Calculated properties

| formula | space group | system | functional | remark | result |
|---|---|---|---|---|---|
| stannite-type Cu$_{2}$HgGeTe$_{4}$ | - | - | vdW-DF-cx | doubtful: it includes the strain energy of another functional's geometry | ΔH$_{f}$ -0.02 eV atom⁻¹ |
| Y$_{2}$BiSe | R$\bar{3}$m | - | r²SCAN+rVV10 | - | number of electrons in occupied 4d states per Y atom 2.1; number of electrons in occupied 6s states per Bi atom 1.6; mean energy of the filled bismuth 6s states measured from the Fermi level -11.39 eV; number of electrons in occupied 6p states per Bi atom 3.8; mean energy of the filled bismuth 6p states measured from the Fermi level -2.79 eV; number of electrons in occupied 4p states per Se atom 4.6 |
| MnPt$_{3}$ | P6$_{3}$/mmc | - | r²SCAN+SOC | - | manganese orbital moment m$_{orb}$ for S ∥ c 0.019 μ_B; platinum orbital moment m$_{orb}$ for S ∥ c 0.019 μ_B; orbital magnetic moment of manganese with spins along the a axis 0.016 μ_B; orbital magnetic moment of platinum with spins along the a axis 0.014 μ_B |
| copper sulfate (CuSO$_{4}$) | P2$_{1}$/m | - | r²SCAN+U+rVV10 | - | S NQCC (absolute value) 6.02 MHz; highest zero-field quadrupole resonance frequency of the S nuclei 3.02 MHz |
| film of Au(111) on BaMg$_{2}$Bi$_{2}$(0001) | - | - | r²SCAN+rVV10 | - | shortest interatomic distance across the interface 2.67 angstrom; interface dipole barrier 1.73 eV |
| Y4BSe3 | Cmmm | - | DFT (r2SCAN) | - | volume 23.1 Å³/atom |
| FeCu$_{2}$Zn | P4mm | - | DFT (r2SCAN) | - | avg. Im ε$_{inter}$ for λ from 800 to 2500 nm 35 |
| NiPd$_{3}$AlSi$_{3}$(11$\bar{2}$3) | R3 | without spin polarization | DFT (r2SCAN) | - | surface energy per unit area 0.88 J m⁻² |
| GdY$_{3}$V$_{4}$O$_{16}$ | C222 | - | DFT (r2SCAN) | without LO-TO splitting | highest-frequency Γ mode without LO–TO splitting 916 cm-1 |
| C$_{6}$H$_{4}$BrNO$_{3}$ | P2$_{1}$/c | - | HSE06+D3 | - | a-axis lattice constant 7.321 angstrom; cell parameter along the b axis 10.80 angstrom; lattice constant c 9.906 angstrom; density ρ 1.960 g/cc; nearest-neighbor distance averaged over all atoms 1.216 angstrom; conventional unit cell angle β 109.4 deg |
| Lu$_{2}$RhNi | P4/mmm | - | DFT (PBEsol) | doubtful | electronic density of states near the Fermi level (within about 0.2 eV) 0.475 states/eV per atom |
| LiMg$_{2}$AlS$_{4}$ | Pmn2$_{1}$ | - | hybrid DFT (HSE06) | - | theoretical energy gap 4.95 eV |